{"formula": "SrNb₂V₂O₁₁", "sg": "Cm", "case": "negative charge carriers (e⁻)", "xc": "HSE06+SOC", "peak relaxation-time-normalized power factor at 300 K with S at least 100 μV K⁻¹ in absolute value [×10¹⁰ W/(m K² s)]": 7.4}